First-principles data

We ran PBEsol+DMFT on Mg2Co2Ge (P4/mbm) and found that its coefficient of the T-linear term in the electronic heat capacity is 15.250 mJ/(mol K²).
We ran PBEsol+DMFT on Co5Ir (P4/mmm) ((001) biaxial strain, ε = -0.5%) and found that its coefficient of the T-linear term in the electronic heat capacity is 68.22 mJ/(mol K²).